Calculated properties

According to r2SCAN+rVV10, monoclinic CuHgPCl (C2/m, No. 12) has a volume of the unit cell of 378.2 Å³ and a number of atoms in the cell of 16.

According to r2SCAN+rVV10, Ti3VC2Si2 (P3m1) has a volume of the unit cell of 98.64 Å³ and a number of atoms in the cell of 8.